Simulation summary

Formula & Space group & Case & Theory & Remark & Result & observed \\
\hline
ScZrZn$_4$Ga$_2$ & P$\bar{6}$m2, no. 187 & - & LDA & doubtful: it includes the strain energy of another functional's geometry & formation energy -0.3 eV/atom & - \\
Ga2GeTe & I-42d & N on Ge's site, in the growth that favours it most & r2SCAN+rVV10 with HSE06 band edges & - & formation energy with Fermi level in mid gap 2.32 eV & - \\
CsKWO2F4 & Cm & - & PBEsol & doubtful & electron effective mass 6.23 m_e & - \\
Ba$_3$Ti$_2$TaO$_9$ & P$\bar{3}$m1, no. 164 & - & r2SCAN+U & - & density 6.98 g/cm³ & - \\
kesterite Cu$_2$ZnGeTe$_4$ & - & -2% [100] uniaxial strain & r2SCAN & - & lattice constant c 12.08 Å; density 5.955 g/cm³; mean distance to the nearest neighbour 2.575 Å; shortest distance from Te to its first shell of neighbours 2.551 Å; longest distance from Te to its first shell of neighbours 2.642 Å; mean transverse strain 0.724 % & unstrained Cu2ZnGeTe4 (stannite, I-42m): density 6.067 g/cm³ (300 K, X-ray) \\
MgCdSeS & R3m, no. 160 & - & r2SCAN+rVV10 & - & vibrational free energy (50 K) 33 meV/atom; vibrational free energy (100 K) 28 meV/atom; vibrational free energy (200 K) 8 meV/atom; vibrational free energy (298 K) -23 meV/atom; vibrational free energy (600 K) -159 meV/atom; vibrational free energy (1000 K) -398 meV/atom & - \\
amorphous HfGeO$_x$ (Hf:Ge = 93:7) & - & - & r2SCAN+rVV10 & a learned potential made the glass & mean Born charge (Ge) 3.79 e; mean Born charge (Hf) 4.98 e; mean Born charge (O) -2.45 e & - \\
brownmillerite Ca$_2$FeGaO$_5$ & - & - & r2SCAN+U & - & bulk over shear modulus 2.16; longitudinal sound speed 7.28 km/s; transverse sound speed 3.90 km/s; mean sound speed 4.35 km/s; Debye temperature 561 K; minimum lattice thermal conductivity 1.6 W/(m K) & - \\
(1 0 1)-oriented CuZn$_2$GaTe$_4$ surface & I$\bar{4}$2m, no. 121 & terminated by half a layer of Cu over Te, from the bulk band edges & HSE06 & - & surface ionization energy 5.3 eV & - \\
YOF (yttrium oxyfluoride) & Pnma, no. 62 & - & r2SCAN & - & bulk over shear modulus 2.02; longitudinal sound speed 6.90 km/s; transverse sound speed 3.77 km/s; mean sound speed 4.21 km/s; Debye temperature 532 K; minimum lattice thermal conductivity 1.5 W/(m K) & - \\
Sc$_6$CuAuIn$_4$ & I4/mmm, no. 139 & biaxially strained by +3% in the (001) plane, cell otherwise fixed & PBEsol & - & lowest optical phonon at the zone centre (negative if imaginary) -34.67 cm⁻¹ & - \\
CuGe2P3 & Cc & interstitial H & r2SCAN, against HSE06's band edges & - & defect's donor level, below the conduction-band bottom 0.05 eV; defect's acceptor level, above the valence-band top 0.59 eV; defect's deepest level, from the nearer band edge 0.05 eV; formation energy of interstitial H⁺ at the valence-band top 1.29 eV & - \\
LaAu4Ge & Cmcm & - & r2SCAN & - & interband ε2 (3 eV) 9.9; interband ε2 (5 eV) 8.3 & - \\
TlBeF$_3$ & Pnma, no. 62 & - & r2SCAN & - & computed least direct gap 5.14 eV; computed band gap with spin-orbit coupling 4.84 eV & - \\
LiMgSc3V2N6 & R3m & - & r2SCAN & - & magnetic moment 0.0 μB/atom & - \\
Ba$_3$Fe$_2$O$_5$Br$_2$ & I2$_1$3, no. 199 & - & HSE06 & - & sizes of the largest moments within atomic spheres (Fe) 3.70 μB; sizes of the largest moments within atomic spheres (O) 0.21 μB & - \\
Sc$_3$CSb & Cmcm, no. 63 & - & r2SCAN & - & volume 19 Å³/atom & - \\
amorphous silicon calcium aluminum oxynitride (Ca/(Si+Ca+Al) = 0.15, Al/(Si+Ca+Al) = 0.06, N/(N+O) = 0.23) & - & - & r2SCAN with HSE06's shift & a learned potential made the glass & computed Tauc gap 5.735 eV; refractive index at 633 nm 1.650 & - \\
SrMgSbBr & R$\bar{3}$m, no. 166 & - & HSE06 & - & computed least direct gap 2.51 eV; computed band gap with spin-orbit coupling 1.84 eV; computed least direct gap with spin-orbit coupling 2.30 eV & - \\
AlTi$_4$S$_8$ & R$\bar{3}$m, no. 166 & - & r2SCAN & - & field gradient Vzz (Al) 0.29 ×10²¹ V/m²; field gradient's asymmetry (Al) 0.08; quadrupole coupling size (Al) 1.03 MHz; highest NQR line (Al) 0.309 MHz & - \\
LaAgSnTe$_3$ & Cmcm, no. 63 & Mössbauer hyperfine parameters of 119Sn & r2SCAN+rVV10 & - & isomer shift against CaSnO3 or SnO2 (Sn) 3.75 mm/s; quadrupole splitting (Sn) 0.37 mm/s; field gradient Vzz (Sn) -4.40 ×10²¹ V/m²; field gradient's asymmetry (Sn) 0.28 & - \\
Hf$_2$SiN$_4$ & Pca2$_1$, no. 29 & - & r2SCAN+rVV10 & - & formation energy -1.7 eV/atom & - \\
CdZn3Te4 & P-43m & - & r2SCAN+rVV10 and r2SCAN & - & strongest Raman line 146 cm-1; strongest Raman line percent of area 66; strongest Raman line efficiency 62 ×10⁻⁹ per cm per sr; total Raman efficiency 94 ×10⁻⁹ per cm per sr; mean electronic permittivity 7.78 & - \\
CoTaS$_4$ & Pmn2$_1$, no. 31 & - & r2SCAN+rVV10 & - & exfoliation energy 21.3 meV/Å²; exfoliation energy 67 meV/atom; layer ionisation energy 5.97 eV & - \\
Na3Pt4Ge4 & I-43m & - & r2SCAN & - & electrons per atom (filled shells, Pt 5d) 9.0; band centre from the Fermi level (filled shells, Pt 5d) -4.01 eV; electrons per atom (filled shells, Ge 4s) 1.6; band centre from the Fermi level (filled shells, Ge 4s) -9.12 eV; electrons per atom (filled shells, Ge 4p) 2.9; band centre from the Fermi level (filled shells, Ge 4p) -3.69 eV & - \\
CsMo$_3$Br$_3$Cl$_4$ & P$\bar{3}$1c, no. 163 & - & r2SCAN+U+rVV10 & - & elastic constant (C11) 25.8 GPa; elastic constant (C12) 10.1 GPa; elastic constant (C13) 10.5 GPa; elastic constant (C33) 20.0 GPa; elastic constant (C44) 8.3 GPa; elastic constant (C15) 4.4 GPa & - \\
K3SmSb2 & Ibam & - & r2SCAN+rVV10 & 4f moments left out & magnetic moment 0.0 μB/atom & - \\
CaCrP2O7 & P-1 & - & HSE06 & - & computed band gap 4.1 eV & - \\
Hf2Ni4ZnGa & P-3m1 & - & PET-OMat-S (machine-learned potential) & - & elastic constant C44 57.60 GPa; Poisson's ratio (Hill average) 0.327; longitudinal speed of sound in a polycrystal 4.788 km/s; transverse speed of sound in a polycrystal 2.428 km/s; elastic Debye temperature 333.3 K & - \\
Pd5In3 & Pbam & - & r2SCAN & - & elastic constant (C11) 216 GPa; elastic constant (C12) 86.5 GPa; elastic constant (C13) 121 GPa; elastic constant (C22) 221 GPa; elastic constant (C23) 130 GPa; elastic constant (C33) 183 GPa & - \\
ZrNi$_2$Cu & Pmmn, no. 59 & - & r2SCAN & - & mean Bader basin volume (Zr) 12.7 Å³; mean Bader basin volume (Ni) 13.7 Å³; mean Bader basin volume (Cu) 13.2 Å³ & - \\
CuCdO$_2$ & P2$_1$/m, no. 11 & - & r2SCAN+U & - & shear modulus 26 GPa; Young's modulus 69 GPa & - \\